We ran r²SCAN on NiAs-type platinum monobismuthide and found that its g(EF) is 0.44 per eV per atom.
We ran r²SCAN on Y3Rh2Au (P4/mmm) and found that its g(EF) is 0.56 per eV per atom.
When Y2Ni5Si4 (Fmmm) is calculated with r²SCAN, the g(EF) is 0.62 per eV per atom.
We ran r²SCAN on V5WMn4 (P4/mmm) and found that its g(EF) is 0.45 per eV per atom.
We ran r²SCAN on VW2Ru9 (P4/mmm) and found that its g(EF) is 0.90 per eV per atom.
We ran r²SCAN on ScIr2Al (P4/mmm) and found that its g(EF) is 0.20 per eV per atom.
We ran r²SCAN on Hf2Ni2Cu2InAl (P-4m2) and found that its g(EF) is 0.39 per eV per atom.
We ran r2SCAN+U+rVV10 on Ag5NiBr8 (Immm) and found that its g(EF) is 0.39 per eV per atom.